Calculated properties

Crystal, Space group, Case, Functional, Shear modulus [GPa], Young's modulus [GPa], experimental value
A15 Nb3Pt, -, -, PBE, 82.1, 217, -
CdS2O7, P2_1, -, r²SCAN, 14.4, 35, -
La2TmMg, P4/mmm, -, PBE, 15, 39, -
CaNiAl4, Cmcm, -, r²SCAN, 59, 143, -
GdPt, Pnma, -, r²SCAN, 33, 89, -
Na2CdSi, P63/mmc, -, r²SCAN, 26, 62, -
CsCl-type LuMg, -, -, r²SCAN, 30, 74, -
GdCo2Ni4Si4, C2/m, -, r²SCAN, 76, 198, -
GdMg4Au4, I4/mmm, -, r²SCAN, 27, 73, -
SrCaZn2Ga2, P-3m1, no spin, r²SCAN, 38, 91, -
GeReO4, P2/c, -, r²SCAN, 135.8, 345, -
Be2FeAlO4, P-3m1, -, r2SCAN+U, 132, 325, -
K2NbVN4, Pmma, -, r2SCAN+rVV10, 38, 98, -
rock-salt LiBr, Fm-3m, -, r²SCAN, 19, 45, "shear modulus = 14.7 GPa (rock salt, 300 K, Hill average of single-crystal elastic constants, ultrasonic pulse), Young's modulus = 37.67 GPa (NaCl structure, polycrystal, 298 K, Voigt-Reuss-Hill average of single-crystal constants, from single-crystal elastic constants)"
Ni2B, I4/mcm, -, r²SCAN, 114, 300, -
Ti2CuAlB6, Pmmm, no spin, r²SCAN, 166, 397, -